WO<sub>3</sub> (space group P6/mmm) by PBEsol → lowest q = 0 optical phonon frequency ν<sub>opt</sub> (minus sign if imaginary) -269.1 cm⁻¹
hexagonal GaTe (space group P6<sub>3</sub>/mmc), Ga 2p3/2 photoelectron line by HSE06 → E<sub>B</sub> measured from E<sub>VBM</sub> 1114.41 eV
ordered Mg<sub>2</sub>Sn<sub>0.75</sub>Ge<sub>0.25</sub> (space group Pm-3m) by r2SCAN → Bader volume averaged over Mg sites 7.9 Å3, Bader volume averaged over Sn sites 59.8 Å3, Bader volume averaged over Ge sites 53.3 Å3
Rb<sub>2</sub>Na<sub>2</sub>HgAs<sub>2</sub> (space group R-3m) by mBEEF → calculated minimum vertical band gap 1.130 eV
Ni2VTaO6 (space group R3) by r²SCAN+rVV10 (remark: doubtful) → average electron effective mass 7.99 m_0
Ca<sub>5</sub>Pd<sub>6</sub>Sn (space group Immm) by r2SCAN → real part of the dielectric function at 633 nm -8.2, optical dielectric constant (imaginary part, 633 nm) 8.9
NdSm3Cu2O8 (space group P4mm) by HSE06 (remark: 4f levels left out) → calculated min. direct gap 2.88 eV
Au<sub>2</sub>Ni<sub>2</sub>SnBi (space group Cmcm) by r2SCAN → theoretical density 12.61 g/cm3, average nearest-neighbor distance 2.664 Å, length of lattice vector a 5.966 Å, unit cell dimension b 12.35 Å, lattice constant c 5.995 Å, ⟨d<sub>NN</sub>⟩ (Ni site, 12-fold coordination) 2.795 Å
DySb (space group Pm-3m) by r²SCAN+rVV10 → DOS(E<sub>F</sub>) 0.48 per eV per atom
MoN (space group P6<sub>3</sub>/mmc), calculated at 600 K by r2SCAN (remark: metallic, and in good metals electrons carry most of the heat; by r2SCAN, their part is 39 W/(m K) at 300 K; the lattice part leaves out scattering by electrons, so may be too high) → a-axis lattice thermal conductivity 13 W m-1 K-1, lattice contribution to the b-axis thermal conductivity 13 W m-1 K-1, LTC along the c-axis 9.6 W m-1 K-1
ordered MoSe<sub>1.5</sub>Te<sub>0.5</sub> (space group C2/m) by r2SCAN → average electron effective mass 0.57 m_0
HfNCl (space group R-3m) by r²SCAN + SOC → electronic band gap at the r2SCAN+SOC level 2.48 eV [expt.: band gap 3.5 eV (β, indirect, approximate)]
YScNiRu (space group F-43m) by r2SCAN → total magnetic moment per atom 0.1 Bohr magnetons per atom
DyAuIn (space group P-62m) by r2SCAN → real part of the dielectric function at 633 nm 1.8, optical dielectric constant (imaginary part, 633 nm) 21
Na<sub>2</sub>USnSe<sub>4</sub> (space group P2/m) by r²SCAN+rVV10 → energy separation to the next valence band of the same spin 0.03 eV
NdPdSn (space group Pnma), (101) surface plane, Nd termination above NdPdSn by r2SCAN → mean of the two principal surface stresses (tension positive) 0.6 N/m